Y2Sc5N7 (space group R-3m, No. 166) / GGA-PBEsol / conventional cell volume (hexagonal axes): 506.3 Å³ / number of atoms in the cell: 42
LuMg4Al3Cr4S16 (space group P2/m, No. 10) / r²SCAN / conventional cell volume: 542.4 Å³ / number of atoms in the cell: 28
Co4CuSn5 (space group P4/mmm) / PET-OMat-S (machine-learned potential) / conventional cell volume (Z = 1): 164.8 Å³
CSi5 (space group P3m1) / PET-MAD-S 1.6 (machine-learned potential) / conventional cell volume (6 atoms): 99.97 Å³
LuTaRu4Sn2 (space group I4_1/amd, No. 141) / r²SCAN / conventional cell volume: 526.4 Å³ / number of formula units Z: 4
GaAlNAs (space group P3m1, No. 156) / GGA-PBE / conventional cell volume (Z = 1): 66.41 Å³ / volume per atom: 16.60 Å³
MgCdZn5S7 (space group R3m, No. 160) / HSE / conventional cell volume (hexagonal axes, 42 atoms): 885.3 Å³
In2AlAs2Sb (space group P3m1, No. 156) / MACE-MPA-0 (machine-learned potential) / conventional cell volume (Z = 1): 177.9 Å³
Zr2InZn6 (space group P6/mmm, No. 191) / GGA-PBEsol / conventional cell volume: 152.2 Å³ / number of formula units Z: 1
KNa2LaI6 (space group R3, No. 146) / WC / conventional cell volume (hexagonal axes): 1258 Å³ / number of formula units Z: 3
Pb3(BO3)2 (space group R-3, No. 148) / r2SCAN+rVV10 / conventional cell volume (hexagonal axes, 33 atoms): 542.5 Å³
LaTaN2O (space group Ima2, No. 46) / r2SCAN-L / conventional cell volume: 265.8 Å³ / number of atoms in the cell: 20 / volume per atom: 13.29 Å³
Li2Ba2AsBi (space group Ama2, No. 40) / HSE / conventional cell volume: 1448 Å³ / number of atoms in the cell: 48 / volume per atom: 30.17 Å³
CoCuAl2 (space group Imm2, No. 44) / MACE-MPA-0 (machine-learned potential) / conventional cell volume (8 atoms): 102.0 Å³
SrScCuTe3 (space group P2_1/m, No. 11) / r²SCAN / conventional cell volume: 348.9 Å³ / number of formula units Z: 2 / volume per atom: 29.07 Å³
Sc3CoGe2 (space group Pnma, No. 62) / r²SCAN / conventional cell volume: 440.2 Å³ / number of atoms in the cell: 24